| compound | symmetry | functional | sunlight absorbed by an opaque piece [%] | daylight through a 10 nm film [%] | width of hyperbolic range [eV] | mean interband ε2 from 800 to 2500 nm |
|---|---|---|---|---|---|---|
| vanadium disulfide | R$\bar{3}$m | r2SCAN+rVV10 | 58 | 41 | 0.00 | 21 |